{"compound": "AgYLa", "space_group": "I4mm, no. 107", "method": "r²SCAN", "μ_0M_s [T]": 0.17, "electron spin polarisation at εF [%]": -3}
{"compound": "Ag3AsSe4", "space_group": "P-43m", "method": "WC", "average volume per atom [Å³/atom]": 25.4}
{"compound": "rocksalt NaI", "method": "r²SCAN+rVV10", "per-axis rms displacement of Na atoms from equilibrium at 0 K [Å]": 0.079, "per-axis rms displacement of I atoms from equilibrium at 0 K [Å]": 0.049}
{"compound": "SrS2", "space_group": "I4/mcm, no. 140", "system": "electron carriers", "method": "r²SCAN + spin-orbit coupling", "highest power factor normalised by the relaxation time at 300 K [×10¹⁰ W/(m K² s)]": 26, "highest power factor normalised by the relaxation time at 600 K [×10¹⁰ W/(m K² s)]": 78, "highest power factor normalised by the relaxation time at 900 K [×10¹⁰ W/(m K² s)]": 120}
{"compound": "Co6MgY12", "space_group": "Im-3, no. 204", "method": "r²SCAN", "total magnetic moment per atom [Bohr magnetons per atom]": 0.00}
{"compound": "Mn4Sb2O9", "space_group": "P3c1, no. 158", "method": "r²SCAN+U", "crystal density [g cm⁻³]": 5.75, "formation energy ΔEcp relative to the most competing phases [meV per atom]": 17}
{"compound": "CuMoHf2", "space_group": "Fm-3m, no. 225", "method": "r²SCAN", "DOS at EF with SOC [per eV per atom]": 0.67}
{"compound": "Au4SrBa", "space_group": "Immm, no. 71", "method": "HSE06", "lowest Γ-point phonon frequency excluding acoustic modes (imaginary reported as negative) [1/cm]": 18.06}
{"compound": "2H-WS2", "space_group": "P63/mmc", "system": "Cl on S's site next to O on S's site", "method": "r²SCAN", "minimum computed energy of the pair at 4.44 Å relative to the pair at its shortest separation (total charge +1) [eV]": 0.14, "minimum computed energy of the pair at 4.74 Å relative to the pair at its shortest separation (total charge +1) [eV]": 0.06}
{"compound": "ZrYF7", "space_group": "P21, no. 4", "method": "r²SCAN", "αe": 9.72, "valence-band Fröhlich constant": 23.8, "average LO phonon energy [meV]": 54}
{"compound": "C6H6BrClKNO3S", "space_group": "P21/c, no. 14", "method": "r²SCAN+rVV10", "ΔE(VB1–VB2) [eV]": 0.00}
{"compound": "CuIrCo2Sc4", "space_group": "R-3m, no. 166", "method": "r²SCAN + spin-orbit coupling", "orbital moment per Co atom (M ∥ a) [μB]": 0.052}
{"compound": "Sn3Rh9Y3B2", "space_group": "P-62m, no. 189", "method": "r²SCAN", "Re(ε) at 633 nm": 2.3, "absorptive part ε2 of the complex permittivity for 633 nm light": 20}
{"compound": "BaTiRhP2", "space_group": "I-4m2", "method": "r²SCAN", "400–700 nm absorption cross section per volume of a sphere in water in the small-particle limit [μm²/μm³]": 14, "700–1350 nm absorption cross section per volume of a sphere in water in the small-particle limit [μm²/μm³]": 7.4}
{"compound": "C12H12N4S2", "space_group": "P-1, no. 2", "method": "r²SCAN+rVV10", "n(C 2p) per atom summed over filled states": 2.6, "carbon 2p band centre (filled states only, valence band top at zero) [eV]": -5.34, "n(H 1s) per atom summed over filled states": 0.6, "hydrogen 1s band centre (filled states only, valence band top at zero) [eV]": -6.78, "n(N 2p) per atom summed over filled states": 3.7, "nitrogen 2p band centre (filled states only, valence band top at zero) [eV]": -5.29}
{"compound": "YZr2Ga9", "space_group": "P4/mmm", "method": "r²SCAN", "interband imaginary permittivity ε″ at 3 eV": 17, "interband imaginary permittivity ε″ at 5 eV": 9.8}